| compound | symmetry | system | method | κ<sub>l</sub>,avg (300 K) [W/(m K)] | mean κ<sub>lat</sub> of the monoisotopic crystal at T = 300 K [W/(m K)] |
|---|---|---|---|---|---|
| orthorhombic AlB<sub>2</sub>N<sub>3</sub> | Cmc2<sub>1</sub> | under 12 GPa pressure | PET-MAD-S 1.6 (machine-learned potential) | 131.4 | 136.8 |